r2SCAN with HSE06 band edges run on CsYSe₂O₈ (P-3m1, No. 164), O monovacancy (V_O), site 2d at 1/3 2/3 0.09, in equilibrium with the phases into which the crystal would decompose (remark: further charges may be stable; The perfect crystal gains by a distortion that a defect or a carrier set off in another calculation, so it is probably unstable at 0 K, and these numbers are for the undistorted form) finished: E_f(q = +2, E_F = E_VBM) = -0.94 eV, E_f(q = +1, E_F = E_VBM) = -0.87 eV, E_f(q = 0, E_F = E_VBM) = 0.17 eV
r2SCAN with HSE06 band edges run on Sc₂SrF₈ (C2/m, No. 12), F monovacancy (V_F), site 4i at 0.39 0 0.22, in the growth that favours it most finished: E_f(q = +1, E_F = E_VBM) = -6.53 eV, E_f(q = 0, E_F = E_VBM) = 0.51 eV
r2SCAN with HSE06 band edges run on TiGeO₄ (P2₁/c, No. 14), Cl atom occupying an O lattice site (Cl_O), site 4e at 0.35 0.7 0.66, in the growth that favours it most (remark: further charges may be stable) finished: E_f(q = 0, E_F = E_VBM) = 3.20 eV
r2SCAN with HSE06 band edges run on Ca3SbBO3 (P63/mmc), F on O's site, in the growth that favours it most (remark: further charges may be stable) finished: E_f(q = +1, E_F = E_VBM) = 0.24 eV, E_f(q = 0, E_F = E_VBM) = 2.71 eV, E_f(q = -1, E_F = E_VBM) = 4.99 eV
r2SCAN+rVV10 with HSE06 band edges run on Cu₂SiTe₃ (Cc, No. 9), Te monovacancy (V_Te), site 4a at 0.39 0.42 0.13, in the growth that favours it most (remark: further charges may be stable) finished: E_f(q = 0, E_F = E_VBM) = 2.04 eV
r2SCAN with HSE06 band edges run on BaHfP₂O₈ (P-3m1, No. 164), N atom occupying an O lattice site (N_O), site 6i at 0.18 0.82 0.33, in the growth that favours it most (remark: The perfect crystal gains by a distortion that a defect or a carrier set off in another calculation, so it is probably unstable at 0 K, and these numbers are for the undistorted form) finished: E_f(q = 0, E_F = E_VBM) = 2.44 eV, E_f(q = -1, E_F = E_VBM) = 4.93 eV
r2SCAN with HSE06 band edges run on Pt₂PdMgO₆ (Cmmm, No. 65), Pd-on-Pt antisite defect (Pd_Pt), in equilibrium with the phases into which the crystal would decompose (remark: further charges may be stable) finished: E_f(q = 0, E_F = E_VBM) = 0.41 eV, E_f(q = -1, E_F = E_VBM) = 1.90 eV
r2SCAN+rVV10 with HSE06 band edges run on tungstenite (WS₂) (P6₃/mmc, No. 194), Si atom occupying a S lattice site (Si_S), in the growth that favours it most finished: E_f(q = +1, E_F = E_VBM) = 3.56 eV, E_f(q = 0, E_F = E_VBM) = 3.15 eV, E_f(q = -1, E_F = E_VBM) = 3.27 eV, E_f(q = -2, E_F = E_VBM) = 4.50 eV
r2SCAN+rVV10 with HSE06 band edges run on SrTe2F10 (C2/c), interstitial F, in the growth that favours it most finished: E_f(q = 0, E_F = E_VBM) = 0.84 eV, E_f(q = -1, E_F = E_VBM) = 3.89 eV
r2SCAN with HSE06 band edges run on alpha-AlF₃ (R-3c, No. 167), Li interstitial (Liᵢ), in the growth that favours it most (remark: further charges may be stable) finished: E_f(q = +1, E_F = E_VBM) = -6.39 eV
r2SCAN+rVV10 with HSE06 band edges run on Ba4In2Te2Se5 (P4/mbm), Te on Se's site, site 8k at 0.34 0.84 0.2, in the growth that favours it most (remark: further charges may be stable) finished: E_f(q = +1, E_F = E_VBM) = 0.00 eV, E_f(q = 0, E_F = E_VBM) = 0.30 eV
r2SCAN with HSE06 band edges run on cristobalite-type BAsO₄, As monovacancy (V_As), in the growth that favours it most (remark: further charges may be stable) finished: E_f(q = +3, E_F = E_VBM) = 0.16 eV, E_f(q = +2, E_F = E_VBM) = 1.98 eV, E_f(q = +1, E_F = E_VBM) = 3.93 eV, E_f(q = 0, E_F = E_VBM) = 7.49 eV, E_f(q = -1, E_F = E_VBM) = 10.91 eV, E_f(q = -2, E_F = E_VBM) = 15.66 eV
r2SCAN+rVV10 with HSE06 band edges run on In₂AgSbTe₂ (Cmc2₁, No. 36), Sb-on-Te antisite defect (Sb_Te), in the growth that favours it most finished: E_f(q = 0, E_F = E_VBM) = 0.30 eV, E_f(q = -1, E_F = E_VBM) = 0.36 eV
r2SCAN with HSE06 band edges run on CoAsS (Pmn2₁, No. 31), H interstitial (Hᵢ), in the growth that favours it most finished: E_f(q = +1, E_F = E_VBM) = 1.60 eV, E_f(q = 0, E_F = E_VBM) = 2.40 eV
r2SCAN+rVV10 with HSE06 band edges run on C₂₁H₁₄BrClN₂ (P-1, No. 2), Cl monovacancy (V_Cl), in equilibrium with the phases into which the crystal would decompose (remark: further charges may be stable) finished: E_f(q = 0, E_F = E_VBM) = 1.21 eV, E_f(q = -1, E_F = E_VBM) = 4.60 eV
r2SCAN+rVV10 with HSE06 band edges run on SbPS₄ (P-1, No. 2), Te atom occupying a Sb lattice site (Te_Sb), site 2i at 0.14 0.98 0.34, in the growth that favours it most finished: E_f(q = +1, E_F = E_VBM) = -0.81 eV, E_f(q = 0, E_F = E_VBM) = 0.46 eV, E_f(q = -1, E_F = E_VBM) = 1.79 eV
r2SCAN+rVV10 with HSE06 band edges run on CsLiHgS2 (Cmme), Cs vacancy, in the growth that favours it most (remark: further charges may be stable) finished: E_f(q = 0, E_F = E_VBM) = 1.67 eV, E_f(q = -1, E_F = E_VBM) = 2.42 eV
r2SCAN+rVV10 with HSE06 band edges run on Sb₂S₃ (C2/m, No. 12), Te atom occupying a Sb lattice site (Te_Sb), site 4i at 0.13 0 0.49, in the growth that favours it most finished: E_f(q = +1, E_F = E_VBM) = -0.05 eV, E_f(q = 0, E_F = E_VBM) = 1.14 eV, E_f(q = -1, E_F = E_VBM) = 1.99 eV
r2SCAN+rVV10 with HSE06 band edges run on LaKSiS₄ (P2₁/m, No. 11), S monovacancy (V_S), site 4f at 0.5 0.0 0.23, in the growth that favours it most (remark: further charges may be stable; The perfect crystal gains by a distortion that a defect or a carrier set off in another calculation, so it is probably unstable at 0 K, and these numbers are for the undistorted form) finished: E_f(q = +2, E_F = E_VBM) = -1.96 eV, E_f(q = +1, E_F = E_VBM) = -0.13 eV, E_f(q = 0, E_F = E_VBM) = 1.35 eV
r2SCAN with HSE06 band edges run on monoclinic Ga₂O₃, Zn interstitial (Znᵢ), in the growth that favours it most (remark: further charges may be stable) finished: E_f(q = 0, E_F = E_VBM) = 5.08 eV
r2SCAN with HSE06 band edges run on Mo₃BaO₁₀ (P2₁/c, No. 14), O monovacancy (V_O), site 4e at 0.11 0.61 0.66, in the growth that favours it most (remark: further charges may be stable) finished: E_f(q = +2, E_F = E_VBM) = -4.02 eV, E_f(q = +1, E_F = E_VBM) = -1.15 eV
r2SCAN with HSE06 band edges run on Cd₂GeSiP₄ (I-4, No. 82), P monovacancy (V_P), in the growth that favours it most finished: E_f(q = -3, E_F = E_VBM) = 7.11 eV
r2SCAN with HSE06 band edges run on rutile SnO2 (P42/mnm), Cl on O's site, in the growth that favours it most (remark: further charges may be stable) finished: E_f(q = 0, E_F = E_VBM) = 2.78 eV
r2SCAN with HSE06 band edges run on BaGeSi₃O₉ (P-6c2, No. 188), O monovacancy (V_O), site 6k at 0.41 0.26 0.25, in the growth that favours it most (remark: further charges may be stable) finished: E_f(q = +1, E_F = E_VBM) = 0.59 eV, E_f(q = 0, E_F = E_VBM) = 3.14 eV
r2SCAN with HSE06 band edges run on wurtzite ZnO, C atom occupying an O lattice site (C_O), in the growth that favours it most finished: E_f(q = +4, E_F = E_VBM) = 0.21 eV, E_f(q = +3, E_F = E_VBM) = 0.65 eV, E_f(q = +1, E_F = E_VBM) = 2.91 eV, E_f(q = 0, E_F = E_VBM) = 4.27 eV, E_f(q = -1, E_F = E_VBM) = 6.47 eV, E_f(q = -2, E_F = E_VBM) = 9.67 eV
r2SCAN with HSE06 band edges run on BaMgC₂O₆ (R-3, No. 148), F atom occupying an O lattice site (F_O), in the growth that favours it most finished: E_f(q = +1, E_F = E_VBM) = -0.89 eV, E_f(q = 0, E_F = E_VBM) = 2.32 eV, E_f(q = -1, E_F = E_VBM) = 5.74 eV
r2SCAN with HSE06 band edges run on MoWO₆ (Amm2, No. 38), Mo monovacancy (V_Mo), in the growth that favours it most (remark: From another starting structure this defect rearranged the whole cell, so a lower form exists, its energies are upper limits, and its levels may be wrong) finished: E_f(q = +1, E_F = E_VBM) = 5.41 eV, E_f(q = -1, E_F = E_VBM) = 8.38 eV, E_f(q = -2, E_F = E_VBM) = 9.87 eV, E_f(q = -5, E_F = E_VBM) = 18.06 eV, E_f(q = -6, E_F = E_VBM) = 19.78 eV
r2SCAN+rVV10 with HSE06 band edges run on K2LiInAs2 (Cmce), Mg on Li's site, in the growth that favours it most finished: E_f(q = +1, E_F = E_VBM) = -0.62 eV, E_f(q = 0, E_F = E_VBM) = 0.78 eV
r2SCAN+rVV10 with HSE06 band edges run on CdInAsS (R3m), As on S's site, in the growth that favours it most finished: E_f(q = +1, E_F = E_VBM) = 1.60 eV, E_f(q = 0, E_F = E_VBM) = 0.80 eV, E_f(q = -1, E_F = E_VBM) = 0.84 eV
r2SCAN with HSE06 band edges run on anatase TiO2 (I41/amd), interstitial Mn, in the growth that favours it most (remark: further charges may be stable) finished: E_f(q = +7, E_F = E_VBM) = -11.78 eV, E_f(q = +6, E_F = E_VBM) = -12.22 eV, E_f(q = +5, E_F = E_VBM) = -11.80 eV, E_f(q = +4, E_F = E_VBM) = -10.77 eV, E_f(q = +3, E_F = E_VBM) = -9.14 eV, E_f(q = +2, E_F = E_VBM) = -5.73 eV
r2SCAN with HSE06 band edges run on orthorhombic Ta₂Bi₂SrO₉ (Cmc2₁, No. 36), Li atom occupying a Sr lattice site (Li_Sr), in the growth that favours it most finished: E_f(q = +1, E_F = E_VBM) = 1.45 eV, E_f(q = 0, E_F = E_VBM) = 1.85 eV, E_f(q = -1, E_F = E_VBM) = 2.69 eV
r2SCAN with HSE06 band edges run on La₅O₂NS₄ (C2/m, No. 12), S monovacancy (V_S), site 4i at 0.34 0 0.76, in the growth that favours it most (remark: further charges may be stable) finished: E_f(q = +2, E_F = E_VBM) = -2.27 eV, E_f(q = 0, E_F = E_VBM) = 1.31 eV